compound  space group  method  shear modulus [GPa]  Young modulus [GPa]
Pt13Sn3  Im-3m  GGA-PBE  46.6  130
Hg2UO4  P2/m  r2SCAN+rVV10  23  59